| Formula | Symmetry | Functional | n_∞ | Clamped-ion dielectric permittivity ε(∞) | Refractive index at 589 nm | Zero-frequency electronic birefringence Δn(0) | Δn at 589 nm | Abbe number V_d |
|---|---|---|---|---|---|---|---|---|
| ReSrF₆ | R3̄, rhombohedral | r²SCAN shifted to the HSE06 gap | 1.47 | 2.17 | 1.48 | 0.012 | 0.013 | 70 |